Computed values

compound & space group & functional & result \\
\hline
tetragonal CrNiPt$_2$ & I4/mmm & r2SCAN with spin–orbit coupling & orbital moments (spins along c, Cr) 0.032 μB \\
tetragonal Sc$_5$Co$_2$Sb & I4/mcm & r2SCAN with spin–orbit coupling & orbital moments (spins along c, Co) 0.051 μB; orbital moments (spins along a, Co) 0.041 μB \\
rhombohedral Zr$_3$NbCo$_8$ & R3m & r2SCAN with spin–orbit coupling & orbital moments (spins along c, Nb) -0.011 μB \\
Co3Ni & P-6m2 & r2SCAN with spin–orbit coupling & orbital moments (spins along c, Ni) 0.043 μB; orbital moments (spins along a, Ni) 0.042 μB \\
rhombohedral Sc$_4$CoIr$_2$Zn & R-3m & r2SCAN with spin–orbit coupling & orbital moments (spins along c, Ir) 0.024 μB; orbital moments (spins along a, Ir) 0.025 μB \\
BaPdIrO6 & P312 & r2SCAN with spin–orbit coupling & orbital moments (spins along [1 −1 0], Pd) 0.008 μB \\
cubic La$_2$CrGa$_6$ & Fm-3m & r2SCAN with spin–orbit coupling & orbital moments (spins along [1 −1 0], Cr) -0.024 μB \\
monoclinic MnNbO$_4$ & C2/m & r2SCAN with spin–orbit coupling & orbital moments (spins along [0.22 0 1], Mn) -0.026 μB \\
Cs2RuBr2Cl4 & I4/mmm & r2SCAN with spin–orbit coupling & orbital moments (spins along a, Ru) 0.114 μB; orbital moments (spins along a, Br) 0.000 μB \\
triclinic C$_{11}$H$_8$FeN$_4$O$_7$ & P-1 & r2SCAN with spin–orbit coupling & orbital moments (spins along [1 −0.91 −0.99], Fe) 0.041 μB; orbital moments (spins along [1 0.87 −0.04], Fe) 0.034 μB \\
tetragonal CrCoZn$_2$ & P4mm & r2SCAN with spin–orbit coupling & orbital moments (spins along c, Co) 0.054 μB; orbital moments (spins along [1 −1 0], Co) 0.058 μB \\
hexagonal NbMnGe & P-62m & r2SCAN with spin–orbit coupling & orbital moments (spins along c, Nb) -0.003 μB \\
hexagonal Sc$_2$MnIr$_3$ & P6$_3$/mmc & r2SCAN with spin–orbit coupling & orbital moments (spins along c, Sc) -0.004 μB; orbital moments (spins along [120], Mn) 0.085 μB \\
monoclinic Ag$_2$SnF$_7$ & C2/c & r2SCAN with spin–orbit coupling & orbital moments (spins along [1 0 0.23], Ag) 0.028 μB; orbital moments (spins along b, Ag) 0.081 μB \\
orthorhombic Ti$_3$CrB$_4$ & Pmmm & r2SCAN with spin–orbit coupling & orbital moments (spins along a, Cr) -0.014 μB \\
rhombohedral La$_2$HfFe$_9$ & R-3m & r2SCAN with spin–orbit coupling & orbital moments (spins along c, La) -0.014 μB \\